{"formula": "Al7GaO12", "sg": "R-3", "case": "aluminum self-interstitial (Al_{i})", "xc": "HSE", "remark": "further charges may be stable", "donor level (+1/0) above Ev [eV]": 7.40, "donor level (+1/0) below Ec [eV]": 0.05}